Computed values

According to r2SCAN meta-GGA, Fe4Ni5 [I4/mmm, no. 139] has a reflectance (450 nm) of 63 %, a reflectance (550 nm) of 61 %, a reflectance (633 nm) of 61 % and a reflectance (650 nm) of 61 %. At the r2SCAN+SOC level, holes in ordered In0.5Al0.5As [R3m, no. 160] shows a Seebeck coefficient at 300 K (doping 1e+18 per cm³) of 375 μV/K, a Seebeck coefficient at 300 K (doping 1e+19 per cm³) of 202 μV/K, a Seebeck coefficient at 300 K (doping 1e+20 per cm³) of 102 μV/K and a Seebeck coefficient at 300 K (doping 1e+21 per cm³) of 36 μV/K. At the r2SCANh level, LiCdBO3 [P-1, no. 2] shows an electronic permittivity of 3.01, a lowest optical vibration at Γ of 74 cm⁻¹ and a highest vibration at Γ, with the longitudinal shift of 1400 cm⁻¹. At the r2SCAN meta-GGA level, Ca2Cu3P4 [Ibam] shows a permittivity at 633 nm (ε1) of 8.8 and a permittivity at 633 nm (ε2) of 10. At the HSE06+SOC level, an InAs0.625P0.375/InAs0.75P0.25 heterostructure, (001) orientation, at the in-plane lattice constant of InAs shows an electron barrier from the first layer into the second of -0.055 eV, a hole barrier from the first layer into the second of -0.031 eV, a calculated first layer's gap of 0.558 eV and a calculated second layer's gap of 0.471 eV. According to r2SCAN meta-GGA, chalcopyrite CdGeP2 has a Frohlich coupling (hole) of 0.17 and a Frohlich coupling (electron) of 0.10. According to r2SCAN meta-GGA, LiMgPO4 [Pnma] (at 300 K) has a frequency below which heat is carried in 100 nm grains (50%) of 115 cm-1 and a frequency below which heat is carried in 100 nm grains (90%) of 251 cm-1. At the PBEsol+DMFT level, La2FeTe [R-3m, no. 166] shows a largest lasting moment of a d shell in the paramagnet of 2.296 μB and a largest instantaneous moment of a d shell of 2.573 μB. At the r2SCAN meta-GGA level, ordered Mg0.25Zn0.75Ni [P4/mmm, no. 123] shows a mean Bader basin volume (Mg) of 5.0 Å³, a mean Bader basin volume (Ni) of 13.7 Å³ and a mean Bader basin volume (Zn) of 12.0 Å³. According to HSE06+SOC, a Ge/In0.375Ga0.625P heterostructure, (110) orientation, at the in-plane lattice constant of Hg0.1875Zn0.8125Se has a hole barrier from the first layer into the second of 0.941 eV, a calculated first layer's gap of 0.404 eV and a calculated second layer's gap of 1.60 eV. At the r2SCAN meta-GGA level, Y6FeSi2S14 [P3] shows a hole mass (along c) of 32 m_e. According to r2SCAN meta-GGA, SnP2 [Pa-3] has an elastic constant (C11) of 121 GPa, an elastic constant (C12) of 54.1 GPa and an elastic constant (C44) of 48.6 GPa.